## Ga5P3Sb2 (I-4m2)
PBEsol results
min. optical phonon freq. at Γ (imag. as negative): 42.49 cm⁻¹
average κL at 300 K: 14.23 W/(m·K)
κL (⊥ c, 300 K): 17.09 W/(m·K)
mean phonon thermal conductivity κph at 300 K, excluding phonon-isotope scattering: 14.52 W/(m·K)